Calculated properties

optB86b-vdW predicts that orthorhombic LiCaSb (Pnma) has a conventional cell volume (12 atoms) of 288.1 Å³.

GGA-PBEsol predicts that orthorhombic In2AlSb3 (Imm2) has a conventional cell volume of 391.6 Å³ and a number of atoms in the cell of 12.

HSE gives tetragonal ZrGeO4 (I4_1/amd) a conventional cell volume (Z = 4) of 281.0 Å³.

LDA gives trigonal BaSrHg2P2 (P-3m1) a conventional cell volume of 151.5 Å³ and a number of formula units Z of 1.

PET-OMat-S+D3(BJ) (machine-learned potential) gives cubic Ba2SnTiO6 (Fm-3m) a conventional cell volume of 545.1 Å³ and a number of atoms in the cell of 40.

GGA-PBEsol predicts that cubic AlPb3 (Pm-3m) has a conventional cell volume (Z = 1) of 110.3 Å³ and a volume per atom of 27.58 Å³.

GGA-PBEsol gives cubic B4SbAs3 (P-43m) a conventional cell volume (8 atoms) of 117.4 Å³ and a volume per atom of 14.67 Å³.

HSE gives huanzalaite (MgWO4) a conventional cell volume (Z = 2) of 131.2 Å³ and a volume per atom of 10.93 Å³.

GGA-PBEsol gives tetragonal In2GaAlP4 (P-4m2) a conventional cell volume of 181.5 Å³, a number of atoms in the cell of 8 and a volume per atom of 22.69 Å³.

r²SCAN predicts that rhombohedral InSc3N4 (R3m) has a conventional cell volume (hexagonal axes) of 355.6 Å³ and a number of formula units Z of 3.

r²SCAN predicts that trigonal BiInTeO6 (P-31c) has a conventional cell volume of 248.0 Å³, a number of atoms in the cell of 18 and a volume per atom of 13.78 Å³.

LDA gives orthorhombic KTlS3 (Cmc2_1) a conventional cell volume (20 atoms) of 480.4 Å³.

r2SCAN+rVV10 gives orthorhombic La3Bi7 (Cmmm) a conventional cell volume of 628.6 Å³ and a number of atoms in the cell of 20.

r²SCAN predicts that Mn3NiP2 (Pmc21) has a conventional cell volume of 151.9 Å³ and a number of atoms in the cell of 12.

r2SCAN+rVV10 predicts that Ni2C (Pnnm) has a conventional cell volume (6 atoms) of 55.51 Å³.

r2SCAN+rVV10 predicts that Cr3HfV2Te6 (P-31m) has a conventional cell volume (Z = 1) of 283.3 Å³.

GGA-PBE predicts that rhombohedral InGaZnO4 (R3m) has a conventional cell volume (hexagonal axes, 21 atoms) of 254.2 Å³.

HSE gives Bi2SbS4 (Imma) a conventional cell volume (28 atoms) of 737.4 Å³.

SOGGA11 predicts that trigonal InBP2 (P3m1) has a conventional cell volume of 143.3 Å³, a number of atoms in the cell of 8 and a volume per atom of 17.91 Å³.

HSE predicts that triclinic Ba6Sr3Pb3Cu6Sn6Sb2S32 (P1) has a conventional cell volume (58 atoms) of 1498 Å³ and a volume per atom of 25.83 Å³.

PET-OMat-S (machine-learned potential) gives Sc5NiN6 (P-3m1) a conventional cell volume (Z = 1) of 131.2 Å³.

r2SCAN+rVV10 predicts that monoclinic Sn2WO7 (P2_1) has a conventional cell volume (40 atoms) of 471.6 Å³.

BEEF-vdW gives monoclinic La3YLu2Se3S3 (Cm) a conventional cell volume (Z = 2) of 587.0 Å³ and a volume per atom of 24.46 Å³.

LDA gives hexagonal ThAl3 (P6_3/mmc) a conventional cell volume (Z = 2) of 163.7 Å³ and a volume per atom of 20.46 Å³.

PET-OMAD-S (machine-learned potential) gives tetragonal CuZnHgBSe4 (I-4) a conventional cell volume (16 atoms) of 327.6 Å³ and a volume per atom of 20.47 Å³.

MACE-MPA-0 (machine-learned potential) gives Ba2TiPbO6 (Amm2) a conventional cell volume (20 atoms) of 305.7 Å³ and a volume per atom of 15.29 Å³.

r2SCAN+rVV10 gives cubic NiAlGe (F-43m) a conventional cell volume of 173.5 Å³, a number of atoms in the cell of 12 and a volume per atom of 14.46 Å³.

GGA-PBEsol predicts that Na3MnH6 (R-3) has a conventional cell volume (hexagonal axes, 30 atoms) of 316.0 Å³.

GGA-PBEsol predicts that orthorhombic Cu6AlGa (Pmm2) has a conventional cell volume (8 atoms) of 96.12 Å³.

r2SCAN+D3(BJ) gives rhombohedral GaTe (R-3m) a conventional cell volume (hexagonal axes) of 365.4 Å³, a number of formula units Z of 6 and a volume per atom of 30.45 Å³.

GGA-PBEsol gives SrAl2SnO6 (P4/mmm) a conventional cell volume (10 atoms) of 102.6 Å³.

mBEEF predicts that tetragonal CsAgZnTe2 (I-4m2) has a conventional cell volume (Z = 2) of 330.4 Å³.